Simulation summary

| Compound | Symmetry | Method | Energy of the highest-frequency phonon mode [meV] |
|---|---|---|---|
| Ca₂PdGe₃ | P6/mmm | r²SCAN | 33 |